Computed values

manganese aluminum boride MAB phase / BEEF-vdW / unit cell volume (Z = 2) 90.61 Å³
Ga4As3P (space group P-43m) / GFN1-xTB (tight binding) / cell volume V 188.9 Å³ / number of atoms in the cell 8 / volume per atom 23.61 Å³
Ba3Te2 (space group R-3m) / r2SCAN+rVV10 / volume of the conventional unit cell (hexagonal axes, Z = 3) 756.9 Å³ / volume per atom 50.46 Å³
CdSnSTe (space group Pmm2) / DFT (r2SCAN) / unit cell volume (Z = 1) 113.3 Å³
TaNb2Ni9 (space group P63mc) / DFT (PBE) / conventional cell volume (Z = 2) 298.8 Å³
Nb3PbC2S2 (space group R-3m) / DFT (r2SCAN) / conventional cell volume (hexagonal axes, Z = 3) 386.4 Å³
Zn2LaCAs (space group P4mm) / MACE-MPA-0 (machine-learned potential) / cell volume V (Z = 1) 95.84 Å³
Pb2SnTiO6 (space group P4/mmm) / SevenNet-l3i5 (machine-learned potential) / unit cell volume (10 atoms) 133.0 Å³
Pb3ZnSeTe3 (space group Amm2) / DFT (PBEsol) / unit cell volume (16 atoms) 500.7 Å³
Ca3Al2As4 (space group C2/c) / PET-MAD-S 1.6 (machine-learned potential) / cell volume (Z = 4) 872.2 Å³
Ru3RhSb9Te3 (space group R3) / DFT (r2SCAN) / unit cell volume (hexagonal axes, 48 atoms) 1219 Å³
BaTiN2 (space group P4/nmm) / DFT (r2SCAN) / unit-cell volume 127.7 Å³ / number of formula units Z 2